r2SCAN+rVV10 run on potassium manganese selenide K6MnSe4 (No. 186) finished: number of electrons in occupied 3p states per K atom = 6.0, VBM-referenced center of mass of the occupied K 3p partial DOS = -13.82 eV, number of electrons in occupied 3d states per Mn atom = 5.4, VBM-referenced center of mass of the occupied Mn 3d partial DOS = -2.24 eV, number of electrons in occupied 4p states per Se atom = 5.3, VBM-referenced center of mass of the occupied Se 4p partial DOS = -1.29 eV
r²SCAN run on Ca2LaPt2 (P21/m) finished: Fermi-level density of states = 0.44 per eV per atom
HSE run on strontium copper nickel fluoride SrCuNiF6 (No. 5), (100) surface, film thickness 8.1 Å finished: surface energy σ = 0.5 J m⁻²
r²SCAN run on gamma′-tetracobalt nitride, biaxial ε_∥ = +3%, (111) plane finished: softest optical mode frequency at q = 0 (negative if unstable) = 102.2 cm⁻¹
r²SCAN run on Sc2Mg3Al3 intermetallic (No. 6) finished: Fermi-level density of states = 0.51 per eV per atom
r²SCAN run on Ba2PtF6 (Cmce) finished: maximum polar LO phonon wavenumber = 564 cm⁻¹
r²SCAN run on niobium vanadium oxide NbV7O20 (No. 1) finished: E_f = -2.5 eV atom⁻¹
HSE run on InTlSeBr6 (No. 82) finished: calculated band-gap energy = 2.5 eV